Calculated properties

With r²SCAN, we obtain for Sc5CAs2 in Pbam an EFG tensor eigenvalue Vzz for C of 1.86 ×10²¹ V/m², a carbon electric field gradient (EFG) asymmetry parameter of 0.60, an EFG tensor eigenvalue Vzz for As of -6.93 ×10²¹ V/m², an arsenic electric field gradient (EFG) asymmetry parameter of 0.86, a modulus of the arsenic nuclear quadrupole coupling e²Qq/h of 52.1 MHz and a highest ν_NQR(As) of 29.1 MHz.
Calculations on CdVO3 in Pnma (at 300 K) with r2SCAN+U yield an a-axis phonon thermal conductivity κph of 2.8 W/m·K, a κL along b of 5.3 W/m·K and a c-axis lattice thermal conductivity of 2.5 W/m·K.
Calculations on the (001) surface plane of LaNi in Cmcm (outermost layer LaNi, subsurface LaNi) with r²SCAN yield a work function φ of 2.96 eV.
Calculations on FrLiCmO3 in Cmcm with r²SCAN yield a density of states at the Fermi level with spin-orbit coupling of 0.34 per eV per atom.
Calculations on Co2HfSi2 in I4/mmm (+2.4% shear strain between [100] and [001]) with HISS yield an electronic density of states near the Fermi level (within about 0.2 eV) of 0.258 states/eV per atom, a strain energy per atom of 3.431 meV/atom and a shear component of the stress tensor of 3.586 GPa.
Calculations on Ti3Sn in Pm-3m (-1.6% biaxial strain in the (001) plane) with PET-OMat-S (machine-learned potential) yield a lowest zone-center optical phonon frequency (negative if imaginary) of 138.4 cm-1.
With LAK, we obtain for Sr3AsClBr2 in P4/mmm (-1% biaxial strain in the (001) plane) a conduction-band effective mass of 0.42 m_e.
Calculations on Ca5LaGa6 in Cmmm with r²SCAN yield an absorption cross section per unit volume of a small sphere in water from 400 to 700 nm of 20 μm²/μm³ and an absorption cross section per unit volume of a small sphere in water from 700 to 1350 nm of 5.9 μm²/μm³.
Calculations on PdB2O4 in I-42d with r²SCAN (remark: signs depend on the cell's orientation) yield an ionic Pockels tensor component r41^ion of 0.00 pm/V and an ionic Pockels tensor component r63^ion of -0.08 pm/V.
Calculations on TiNi2Ga5 in I4/mmm with r²SCAN yield an imaginary dielectric function ε2 (interband only) at 3 eV of 17 and an imaginary dielectric function ε2 (interband only) at 5 eV of 12.
Calculations on cubic perovskite strontium zirconium oxide with r²SCAN yield an E_above_hull of 51 meV/atom, a cohesive energy of 6.74 eV/atom and a density of 5.28 g/cm³. Experimentally, SrZrO3 (Pm-3m) has a density of 5.48 g/cm³ (cubic perovskite, pycnometry).
Calculations on In4Sb2S9 in P-3c1 with r2SCAN+rVV10 yield a density of 4.73 g/cm³, a ΔE vs. competing phases of 77 meV/atom and a cohesive energy of 3.48 eV/atom.
With GGA-PBEsol, we obtain for Ag4In in R-3m a formation energy of 0.03 eV/atom.
Calculations on LiTl2LuBr6 in P2_1/c with r2SCAN+rVV10 yield an EFG tensor eigenvalue Vzz for Li of -0.009 ×10²¹ V/m², a lithium electric field gradient (EFG) asymmetry parameter of 0.25, a modulus of the lithium nuclear quadrupole coupling e²Qq/h of 0.0086 MHz, a highest ν_NQR(Li) of 0.0043 MHz, an EFG tensor eigenvalue Vzz for Tl of -3.72 ×10²¹ V/m² and a thallium electric field gradient (EFG) asymmetry parameter of 0.63.
With r2SCAN+rVV10, we obtain for KAgPuS3 in Cmcm a formation energy of -1.40 eV/atom.
With r²SCAN, we obtain for FeNiRh4Ga2 in P4/mmm an average partial charge on iron by Bader partitioning of 0.77 e, an average partial charge on nickel by Bader partitioning of 0.26 e, an average partial charge on rhodium by Bader partitioning of -0.56 e and an average partial charge on gallium by Bader partitioning of 0.60 e.
With r2SCAN+rVV10, we obtain for a random alloy of ZnxPb1−xTe (x = 0.857) in F-43m (remark: The cell didn't keep the structure that is given, since its atoms moved up to 1.4 Å from their sites, so its values are those of a distorted form) a mixing energy of 29.4 meV/atom, an interaction parameter Ω of 0.480 eV per shared site, a density of 5.95 g/cm³ and an excess volume relative to Vegard's law of -2.3 %.
Calculations on Cu11Nb6O26 in P-1 (temperature: 300) with Boltzmann equation in PET-OMat, on a structure that the potential relaxed and DFT didn't (remark: without scattering by spins) yield a lattice thermal conductivity κb at room temperature from BTE calculations with an ML potential of 1.20 W/m·K and a lattice thermal conductivity along the c axis at room temperature (BTE, MLIP) of 2.09 W/m·K.
With r²SCAN, we obtain for Li2W2O7 (lithium ditungstate) in P-1 a hole effective mass at 5° from [101] of 3.8 m_e, a hole effective mass at 30° from the normal to the bc plane of 15 m_e and a hole mass mh at 16° off the b-axis of 29 m_e.
With r²SCAN, we obtain for Li2Sn(OH)6 in P21/c a first moment of the normalized lithium partial phonon density of states of 415 cm-1, a first moment of the normalized tin partial phonon density of states of 195 cm-1, a first moment of the normalized oxygen partial phonon density of states of 417 cm-1 and a first moment of the normalized hydrogen partial phonon density of states of 1680 cm-1.
Calculations on BaWO3F2 in Pm with r²SCAN (remark: without LO-TO splitting) yield a maximum zone-center phonon frequency (no LO-TO splitting) of 965 cm-1.
With r2SCAN with HSE06 band edges, we obtain for O vacancy in Ba3SrO4 in Cmmm (site 4i at 0 0.26 0, in the growth that favours it most) (remark: further charges may be stable) a defect formation energy at the valence band maximum (q = +2) of -4.88 eV and a defect formation energy at the valence band maximum (q = +1) of -2.48 eV.
With r2SCAN+rVV10 with HSE06 band edges, we obtain for N on S's site in Ba2BiInS5 in Cmc21 (site 4a at 0 0.04 0.63) (remark: further charges may be stable) a number of unpaired electrons in the 0 charge state of 1 and a number of unpaired electrons in the -1 charge state of 0.00.
Calculations on Li5CoCl8 in Cmmm with r2SCAN with spin–orbit coupling yield a spin splitting of the valence band of 0.00 meV, a k-linear spin-splitting coefficient of the valence band of 0.00 eV Å, a SOC-induced conduction-band spin splitting of 0.00 meV and a coefficient α of the linear-in-k spin splitting in the conduction band of 0.00 eV Å.